DFT results

V2O5 (vanadium(V) oxide) (space group #82) by r2SCAN+rVV10 → magnetic moment 0.00 μB per formula unit
ZnSb2O4 (zinc antimonite) (space group #135) by r2SCAN meta-GGA → magnetic moment 0.00 μB per formula unit